Computed values

| crystal | space group | method | unit-cell volume (Z = 2) [Å³] | volume per atom [Å³] |
|---|---|---|---|---|
| Ba2PtAg | Pmn21, orthorhombic | r²SCAN | 258.7 | 32.34 |